Calculated properties

- BaNa2Mg (Fm-3m): DFT-HSE06 conventional cell volume (16 atoms) 615.4 Å³
- Cu2MnSn (Cmcm): PET-OMat-S (machine-learned potential) conventional cell volume 239.7 Å³, number of formula units Z 4, volume per atom 14.98 Å³
- Si3Sn (Pm-3m): DFT (LDA) conventional cell volume 70.89 Å³, number of formula units Z 1
- B20 CoGe: DFT-PBEsol conventional cell volume 95.34 Å³, number of formula units Z 4, volume per atom 11.92 Å³
- NaLi5B2N4 (P21): DFT-r2SCAN conventional cell volume 236.6 Å³, number of formula units Z 2
- Mg3Ga2Se6 (R3): r²SCAN+rVV10 conventional cell volume (hexagonal axes) 859.6 Å³, number of atoms in the cell 33, volume per atom 26.05 Å³
- SrLa5Zn4 (P4/mmm): DFT-r2SCAN conventional cell volume 304.7 Å³, number of atoms in the cell 10
- BaSrZr2O6 (Fm-3m): SevenNet-0 (machine-learned potential) conventional cell volume (40 atoms) 604.2 Å³, volume per atom 15.10 Å³